Calculated properties

At the r²SCAN level, MgAl2S4 in I-4 shows a CBM effective mass of 0.46 m_e.
According to r²SCAN, Gd3Ni8Al in P63/mmc, hexagonal has a ρλ figure of merit along the worst transport axis of 26.9 ×10⁻¹⁶ Ω m² and a spin polarization of the current of -28 %.
According to r²SCAN+rVV10, Pnma GeSe(001) on P-4m2 CdZnTe2(100) [zincblende (110)] has a work of separation W_sep of 0.26 J/m2, a minimum interfacial distance of 2.48 Å and an interface dipole potential of -0.02 eV.
At the r²SCAN's bands fitted to HSE06's (with spin-orbit coupling) level, InAl3Sb4 in P-43m, cubic shows an E_CBM − E_VBM of the bands used (HSE06+SOC) of 1.27 eV.